First-principles data

formula; space group; system; theory; remark; formation energy E_f [eV]
WRhPtNi; I-4m2, no. 119; Ni_W^0, relative to the pure elements, supercell of 32 atoms; GGA-PBEsol; -; 0.96
CoAlSi; F-43m, no. 216; Co_Al^0, relative to the pure elements, supercell of 24 atoms; HSE; doubtful: it includes the strain energy of another functional's geometry; 1.36
SrAg2V4O12; P4/nbm, no. 125; Vac_Ag^0, at the Ag-rich extreme; r²SCAN; -; 1.42
Sr2Zn3InAl4; P-4m2, no. 115; V_Al^0 (site 2 of 3), relative to the pure elements, supercell of 30 atoms; r2SCAN+SOC; doubtful: it includes the strain energy of another functional's geometry; 1.55
ordered TaW0.25Mo0.75; Pmmm, no. 47; V_Ta^0 (next to 4 Mo and 4 W), relative to the pure elements, supercell of 32 atoms; r²SCAN; -; 4.95
chalcopyrite AGSe; -; V_Ga^0, at the Ga-rich extreme; r2SCAN+rVV10; -; 3.70
Ni3(O2)4; R-3, no. 148; V_O^0, at the O-rich extreme; r²SCAN; -; 1.00
TiMo5Al2; R-3m; neutral Mo vacancy (next to 4 Al, 9 Mo and 1 Ti), 32-atom cell, from the pure elements; GGA-PBEsol; doubtful; 0.69
PbCd6O8; Fm-3m, no. 225; V_Cd^0, at the Cd-rich extreme; r²SCAN; -; 4.77
aluminum tetraoxycarbide; Cmc21, no. 36; V_C^0, at the C-rich extreme; r²SCAN; -; 4.61
RbKAuSb; Ama2; neutral K-on-Au antisite, 32-atom cell, from the pure elements; LDA; doubtful: it includes the strain energy of another functional's geometry; 0.58
La2Pt8P; Cm, no. 8; V_Pt^0 (site 1 of 5), relative to the pure elements, supercell of 33 atoms; MS-PBEl; doubtful: it includes the strain energy of another functional's geometry; 1.52
ordered Zr1.5Ti1.5Au; Pmm2, no. 25; V_Au^0 (site 2 of 2), relative to the pure elements, supercell of 32 atoms; vdW-DF3-opt2; doubtful: it includes the strain energy of another functional's geometry; 4.13
Ir3InB; Pm-3m; neutral In vacancy, 40-atom cell, from the pure elements; optB88-vdW; doubtful: it includes the strain energy of another functional's geometry; 2.40
SrMgAl3; I-4m2; neutral Al interstitial, 45-atom cell, from the pure elements; r²SCAN; doubtful; 2.11
Sr3Pd4Sb4; Pmmm, no. 47; Sr_Sb^0 (3-fold site), relative to the pure elements, supercell of 33 atoms; GGA-PBEsol; -; 1.65
Cs2PdH2; Pnnm, no. 58; V_Cs^0, relative to the pure elements, supercell of 30 atoms; PET-OMat-S+D3(BJ) (machine-learned potential); -; 1.77
Ti6IrGe2; P-62m, no. 189; V_Ti^0 (14-fold site), relative to the pure elements, supercell of 27 atoms; PET-OMAD-S (machine-learned potential); -; 2.22
Sc2Ni12P7; P-6, no. 174; P_Sc^0 (15-fold site), relative to the pure elements, supercell of 42 atoms; r²SCAN; -; 4.97
Ti5Se4; I4/m, no. 87; V_Ti^0, 8h site at (0.31, 0.38, 0), Ti-rich conditions; r²SCAN; -; 1.16
Hf2Sn2S5Se3; P3m1; neutral S vacancy (site 5 of 5), 48-atom cell, from the pure elements; LDA; doubtful: it includes the strain energy of another functional's geometry; 4.30
FeGe; C2/m; neutral Ge vacancy, site 4i at 0.19 0 0.86, Ge-rich; r²SCAN; ends as Fe on Ge's site beside a vacancy of Fe; 0.87
Fe5Sn; P-3m1, no. 164; Sn_Fe^0 (next to 12 Fe and 2 Sn), Sn-rich environment, 36 atoms per supercell; GAM; doubtful: it includes the strain energy of another functional's geometry; 1.36
ordered BaCu2Sn0.5Ge1.5; P-4m2, no. 115; V_Ge^0 (4-fold site), relative to the pure elements, supercell of 30 atoms; PET-OMat-S (machine-learned potential); -; 0.94